Crystal & Symmetry & Theory & Result \\
\hline
tetragonal HoNiSi$_{4}$ & No. 140 & PBE & cell volume V (Z = 4) 398.6 Å³ \\
monoclinic Sc$_{4}$Ga$_{3}$AlN$_{8}$ & No. 8 & PET-MAD-S 1.6+D3(BJ) (machine-learned potential) & cell volume V 321.7 Å³; number of atoms in the cell 32; volume per atom 10.05 Å³ \\